Simulation summary

intermetallic ScCuAuGa (space group F-43m, cubic), 197Au Mössbauer parameters | DFT (r2SCAN) | QS(Au) 0.00 mm/s
intermetallic LuAu2In (space group Fm-3m, cubic), 197Au Mössbauer parameters | DFT (r2SCAN) | QS(Au) 0.00 mm/s